First-principles data

vanadium pentoxide (C2/m, No. 12) was studied in r2SCAN+rVV10, where its cell volume (14 atoms) equals 172.8 Å³.